DFT results

Ba2AuGe3 [Fmmm] was studied in r2SCAN, where its energy above the ground-state hull equals 0.0 meV/atom, its cohesive energy of the solid equals 3.92 eV atom⁻¹, its DOS at the Fermi level equals 0.14 per eV per atom, its γ_band equals 2.04 mJ/(mol K²), its volumetric mass density equals 6.85 g/cc and its heat of formation with spin-orbit effects included equals -0.738 eV atom⁻¹.
Within r2SCAN, La2TiIr4Ge3 [P-4m2] is found to have an energy above the ground-state hull of 8 meV/atom, a cohesive energy of the solid of 6.18 eV atom⁻¹, a DOS at the Fermi level of 0.50 per eV per atom, a γ_band of 11.7 mJ/(mol K²), a volumetric mass density of 11.59 g/cc and a heat of formation with spin-orbit effects included of -0.901 eV atom⁻¹.
Within r2SCAN, Sc6Sn2O [Fm-3m] is found to have an energy above the ground-state hull of 47 meV/atom, a cohesive energy of the solid of 4.84 eV atom⁻¹, a DOS at the Fermi level of 0.53 per eV per atom, a γ_band of 11.16 mJ/(mol K²), a volumetric mass density of 4.84 g/cc and a heat of formation with spin-orbit effects included of -1.119 eV atom⁻¹.
BaAu2Sb2 [P4/nmm] was studied in r2SCAN+rVV10, where its energy above the ground-state hull equals 0.0 meV/atom, its cohesive energy of the solid equals 3.75 eV atom⁻¹, its DOS at the Fermi level equals 0.42 per eV per atom, its γ_band equals 4.90 mJ/(mol K²), its volumetric mass density equals 9.75 g/cc and its heat of formation with spin-orbit effects included equals -0.667 eV atom⁻¹.